Computed values

Compound	Symmetry	Functional	Remark	Result
CaMo2O4	Cmcm	DFT-HSE06	-	cell volume V (28 atoms) 312.1 Å³; volume per atom 11.15 Å³
Hf2NS	P63/mmc	DFT-r2SCAN	-	cell volume V 114.9 Å³; number of atoms in the cell 8; volume per atom 14.36 Å³
W2TiMoTe8	P3m1	rVV10	-	cell volume V 324.4 Å³; number of atoms in the cell 12; volume per atom 27.03 Å³
LuTi3Nb2Mn12	Cm	DFT-r2SCAN	-	cell volume V 541.1 Å³; number of atoms in the cell 36
SmBiV2O8	I-4m2	DFT-PBEsol	-	cell volume V (24 atoms) 337.2 Å³; volume per atom 14.05 Å³
TlSe-type TlInS2	-	DFT-r2SCAN	-	cell volume V 418.0 Å³; number of atoms in the cell 16
Al5P2As2Sb	R3m	GFN1-xTB (tight binding)	-	cell volume V (hexagonal axes) 664.4 Å³; number of formula units Z 3
Ti3VMo4Pd4	I4mm	r2SCAN+SOC	-	cell volume V (24 atoms) 366.0 Å³; volume per atom 15.25 Å³
V2Mo4N7	P63mc	DFT-r2SCAN	-	cell volume V (Z = 2) 244.1 Å³
AgPdO3	Cmmm	r2SCANh	-	cell volume V (Z = 4) 232.4 Å³
Ge2SnS2Se	Cm	PET-OMAD-S (machine-learned potential)	-	cell volume V 259.7 Å³; number of formula units Z 2
cubic CaRuO3	Pm-3m	optB88-vdW	doubtful	cell volume V 59.36 Å³; number of formula units Z 1